Computed values

| compound | space group | method | result |
|---|---|---|---|
| BeAgAuGeO4 | I-4 | r²SCAN | cell volume V 190.2 Å³; number of formula units Z 2; volume per atom 11.89 Å³ |
| MgBeSe2 | I-42d | r²SCAN | volume of the conventional unit cell 341.3 Å³; number of atoms in the cell 16; volume per atom 21.33 Å³ |
| NaSrSb | P63/mmc | r²SCAN+rVV10 | cell volume V (6 atoms) 184.7 Å³ |
| WNbS2Se2 | P3m1 | GFN1-xTB (tight binding) | cell volume 105.5 Å³; number of formula units Z 1 |
| LuWN3 | Pbcn | r²SCAN | unit cell volume 601.6 Å³; number of formula units Z 8 |
| SrSbAs | Cmm2 | r²SCAN+rVV10 | unit cell volume (Z = 4) 345.1 Å³ |
| C4H12F4O2Se2Sn2 | P-1 | r²SCAN+D3(BJ)-ATM | unit cell volume 308.4 Å³; number of atoms in the cell 26 |
| Lu2PoS2 | Immm | r²SCAN+rVV10 | conventional cell volume 285.8 Å³; number of atoms in the cell 10; volume per atom 28.58 Å³ |
| AlB5Sb6 | Pm | rev-vdW-DF2 | cell volume (Z = 1) 240.7 Å³; volume per atom 20.06 Å³ |
| ZrAuZn | Amm2 | HISS | unit cell volume (6 atoms) 106.5 Å³ |
| InAl4SbAs4 | R3m | r²SCAN | cell volume V (hexagonal axes, 30 atoms) 756.6 Å³ |
| CoMn2S3 | C2 | r²SCAN+rVV10 | unit-cell volume (24 atoms) 476.9 Å³ |
| ordered Sn0.5Ge0.5 | P63mc | PET-MAD-S 1.6 (machine-learned potential) | unit cell volume 232.6 Å³; number of atoms in the cell 8 |
| Rb3KSn2I12 | P1 | GGA-PBEsol | conventional cell volume 739.3 Å³; number of formula units Z 1; volume per atom 41.07 Å³ |
| magnesium antimonide | P42/nmc | r²SCANh | unit cell volume (Z = 8) 1172 Å³ |
| AlIn | Pmma | PET-OMAD-S (machine-learned potential) | unit cell volume 84.89 Å³; number of formula units Z 2 |